Calculated properties

orthorhombic BaSrMnS3 in No. 62 by r2SCAN+rVV10 shifted to the HSE06 gap => direct-transition absorption onset at α = 1 × 10⁴ cm⁻¹ 3.36 eV, calculated excess of the optical onset over the energy gap 0.42 eV, direct-transition absorption onset at α = 10 × 10⁴ cm⁻¹ 3.77 eV, α at 589 nm (direct transitions only) 0.00 per μm, theoretical maximum power conversion efficiency of a 0.5 μm thick solar cell from direct absorption 1.9 %
triclinic barium hexafluoroarsenate in No. 1 by r2SCAN+rVV10 shifted to the HSE06 gap => direct-transition absorption onset at α = 1 × 10⁴ cm⁻¹ 8.45 eV, calculated excess of the optical onset over the energy gap 0.39 eV, direct-transition absorption onset at α = 10 × 10⁴ cm⁻¹ 8.85 eV, α at 589 nm (direct transitions only) 0.00 per μm, theoretical maximum power conversion efficiency of a 0.5 μm thick solar cell from direct absorption 0.0 %
LaBiO2Cl2 in P4mm by r2SCAN shifted to the HSE06 gap+SOC => direct-transition absorption onset at α = 1 × 10⁴ cm⁻¹ 3.50 eV, calculated excess of the optical onset over the energy gap 0.36 eV, direct-transition absorption onset at α = 10 × 10⁴ cm⁻¹ 4.09 eV, α at 589 nm (direct transitions only) 0.00 per μm, theoretical maximum power conversion efficiency of a 0.5 μm thick solar cell from direct absorption 1.1 %
Be3WN4 in Pmn21 by r2SCAN shifted to the HSE06 gap => direct-transition absorption onset at α = 1 × 10⁴ cm⁻¹ 4.55 eV, calculated excess of the optical onset over the energy gap 0.43 eV, direct-transition absorption onset at α = 10 × 10⁴ cm⁻¹ 4.83 eV, α at 589 nm (direct transitions only) 0.00 per μm, theoretical maximum power conversion efficiency of a 0.5 μm thick solar cell from direct absorption 0.0 %
Li6MnFe2O6 in C2/m by r2SCAN+U shifted to the HSE06 gap => direct-transition absorption onset at α = 1 × 10⁴ cm⁻¹ 3.57 eV, calculated excess of the optical onset over the energy gap 0.32 eV, direct-transition absorption onset at α = 10 × 10⁴ cm⁻¹ 5.35 eV, α at 589 nm (direct transitions only) 0.00 per μm, theoretical maximum power conversion efficiency of a 0.5 μm thick solar cell from direct absorption 0.8 %
Na2CdUBr8 in P2/m by r2SCAN+U shifted to the HSE06 gap => direct-transition absorption onset at α = 1 × 10⁴ cm⁻¹ 3.46 eV, calculated excess of the optical onset over the energy gap 0.45 eV, direct-transition absorption onset at α = 10 × 10⁴ cm⁻¹ 4.69 eV, α at 589 nm (direct transitions only) 0.00 per μm, theoretical maximum power conversion efficiency of a 0.5 μm thick solar cell from direct absorption 1.6 %
monoclinic Cd(BF4)I in No. 12 by r2SCAN+rVV10 shifted to the HSE06 gap => direct-transition absorption onset at α = 1 × 10⁴ cm⁻¹ 4.55 eV, calculated excess of the optical onset over the energy gap 0.42 eV, direct-transition absorption onset at α = 10 × 10⁴ cm⁻¹ 5.07 eV, α at 589 nm (direct transitions only) 0.00 per μm, theoretical maximum power conversion efficiency of a 0.5 μm thick solar cell from direct absorption 0.0 %
rhombohedral InSnBr3 in No. 148 by r2SCAN+rVV10 shifted to the HSE06 gap => direct-transition absorption onset at α = 1 × 10⁴ cm⁻¹ 3.13 eV, calculated excess of the optical onset over the energy gap 0.19 eV, direct-transition absorption onset at α = 10 × 10⁴ cm⁻¹ 3.24 eV, α at 589 nm (direct transitions only) 0.00 per μm, theoretical maximum power conversion efficiency of a 0.5 μm thick solar cell from direct absorption 3.0 %